Computed values

Co2InGe2 (space group P-3m1)
functional: TM
atomic volume: 14.8 A^3/atom